First-principles data

r²SCAN+rVV10 run on rhombohedral Sr3GdAl8 in R3m finished: formation enthalpy = -0.3 eV/atom
hybrid DFT (HSE06) run on rhombohedral ordered CaSe0.5S0.5(10-17) in R-3m, terminated by a half-occupied layer of Se, with Ca beneath, from the bulk band edges finished: E_vac − E_CBM = 2.6 eV